| Formula | Functional | r2SCAN electron mean free path at 300 K, including any spin-orbit correction [nm] | Intrinsic (phonon-limited) resistivity ρe-ph at T = 300 K (r²SCAN plus SOC correction, if any) [uOhm cm] |
|---|---|---|---|
| C15 Al2Ca | phonons alone in r²SCAN, at 300 K | 12.0 | 10.13 |